{"formula": "Sr₂Pt₄Si₃Sb", "sg": "P4̄m2", "xc": "DFT-r2SCAN", "energy above hull [meV/atom]": 79, "cohesive energy [eV/atom]": 5.18, "states at Fermi level [per eV per atom]": 0.40, "unenhanced Sommerfeld coefficient [mJ/(mol K²)]": 9.5, "density [g/cm³]": 9.87, "formation energy with spin-orbit coupling [eV/atom]": -0.879}
{"formula": "SrFeSbO5", "sg": "C2/c", "xc": "harmonic phonons in HSE06 (as a correction to r²SCAN's, with PBEsol+U's Born charges)", "vibrational entropy at 298 K by HSE06 [J/(mol K)]": 160.0, "harmonic heat capacity at 298 K by HSE06 [J/(mol K)]": 152.0, "ratio of the lowest phonon gap's upper edge to its lower (1 if there is no gap) by HSE06": 1.09, "highest phonon at Γ without the LO shift by HSE06 [cm⁻¹]": 828, "most imaginary phonon (negative, or 0 if there is none) by HSE06 [cm⁻¹]": 0, "lowest optical phonon at Γ (negative if imaginary) by HSE06 [cm⁻¹]": 67}
{"formula": "Ca₂Sb₂O₇", "sg": "Imma", "xc": "DFT-r2SCAN", "isochoric heat capacity (50 K) [J/(mol K)]": 29, "isochoric heat capacity (100 K) [J/(mol K)]": 85, "isochoric heat capacity (200 K) [J/(mol K)]": 165, "isochoric heat capacity (298 K) [J/(mol K)]": 208, "isochoric heat capacity (600 K) [J/(mol K)]": 253, "isochoric heat capacity (1000 K) [J/(mol K)]": 266}
{"formula": "LaAlSn", "sg": "P6̄m2", "xc": "DFT-r2SCAN", "energy above hull [meV/atom]": 11, "cohesive energy [eV/atom]": 4.27, "states at Fermi level [per eV per atom]": 0.17, "unenhanced Sommerfeld coefficient [mJ/(mol K²)]": 1.23, "density [g/cm³]": 5.87, "formation energy with spin-orbit coupling [eV/atom]": -0.678}
{"formula": "MgIr₂Ga", "sg": "P4/mmm", "xc": "DFT-r2SCAN", "energy above hull [meV/atom]": 8, "cohesive energy [eV/atom]": 5.20, "states at Fermi level [per eV per atom]": 0.22, "unenhanced Sommerfeld coefficient [mJ/(mol K²)]": 2.08, "density [g/cm³]": 13.99, "formation energy with spin-orbit coupling [eV/atom]": -0.473}
{"formula": "MgXe₂", "sg": "P4/nmm", "xc": "r²SCAN+rVV10", "energy above hull [meV/atom]": 306, "cohesive energy [eV/atom]": 0.41, "states at Fermi level [per eV per atom]": 0.19, "unenhanced Sommerfeld coefficient [mJ/(mol K²)]": 1.35, "density [g/cm³]": 3.23, "formation energy with spin-orbit coupling [eV/atom]": 0.187}
{"formula": "Ti3Zn2Ga", "sg": "P-3m1", "case": "on the lattice of Sc3Zn2Ga", "xc": "PBEsol+DMFT", "electronic heat capacity coefficient γ [mJ/(mol K²)]": 23.568}
{"formula": "Ni₃InAs", "sg": "Pmmn", "xc": "DFT-r2SCAN", "energy above hull [meV/atom]": 25, "cohesive energy [eV/atom]": 4.06, "states at Fermi level [per eV per atom]": 0.50, "unenhanced Sommerfeld coefficient [mJ/(mol K²)]": 5.90, "density [g/cm³]": 8.87}
{"formula": "ThScAu₂InSn", "sg": "P4̄m2", "xc": "r²SCAN, quasi-harmonic to first order, at constant pressure, with the electrons' part, if any", "heat capacity at constant pressure at 300 K by r2SCAN [J/(mol K)]": 147.6}
{"formula": "LaRh₂B", "sg": "P6₂22", "xc": "DFT-r2SCAN", "energy above hull [meV/atom]": 81, "cohesive energy [eV/atom]": 5.94, "states at Fermi level [per eV per atom]": 0.44, "unenhanced Sommerfeld coefficient [mJ/(mol K²)]": 4.16, "density [g/cm³]": 8.89}
{"formula": "LaScS₃", "sg": "Pnma", "xc": "DFT-r2SCAN", "isochoric heat capacity (50 K) [J/(mol K)]": 29.0, "isochoric heat capacity (100 K) [J/(mol K)]": 68.5, "isochoric heat capacity (200 K) [J/(mol K)]": 104.0, "isochoric heat capacity (298 K) [J/(mol K)]": 114.5, "isochoric heat capacity (600 K) [J/(mol K)]": 122.0, "isochoric heat capacity (1000 K) [J/(mol K)]": 123.5}
{"formula": "Y₂RuF₂", "sg": "I4/mmm", "case": "(101) slab, 13.5 Å film", "xc": "PBEsol+DMFT", "electronic heat capacity coefficient γ [mJ/(mol K²)]": 5.260}